Calculated properties

compound, space group, method, result
tetragonal Cd₂SSe, P4/nmm, r²SCAN+rVV10, unit cell volume 170.7 Å³; number of atoms in the cell 8; volume per atom 21.33 Å³
orthorhombic TaNb₂P₃, Fdd2, PET-OMAD-S (machine-learned potential), unit cell volume (Z = 8) 745.4 Å³
triclinic NaLiLu₂(NO₃)₈, P1, HSEsol, unit cell volume 609.8 Å³; number of formula units Z 1
monoclinic Y₂CuO₄, P2₁/c, DFT-HSE06, unit cell volume (Z = 2) 174.6 Å³; volume per atom 12.47 Å³
cubic Cr₃FeNiSiC, F4̄3m, DFT-r2SCAN, unit cell volume (Z = 16) 1220 Å³; volume per atom 10.89 Å³
monoclinic Sr₆La₂Al₄O₁₅, C2, DFT-HSE06, unit cell volume (Z = 2) 826.7 Å³
Sr(HSeO3)2, P-1, r²SCAN+rVV10, unit cell volume (22 atoms) 294.8 Å³; volume per atom 13.40 Å³
tetragonal MnIr₂Co, I4̄m2, MACE-MPA-0 (machine-learned potential), unit cell volume (Z = 2) 104.9 Å³